crystal & symmetry & theory & result \\
\hline
AcTe & Pm-3m & DFT (r2SCAN) & volume of the unit cell (2 atoms) 68.26 Å³ \\
gallium fluoride (GaF3) & No. 167 & optB88-vdW & unit cell volume (hexagonal axes, 24 atoms) 271.5 Å³ \\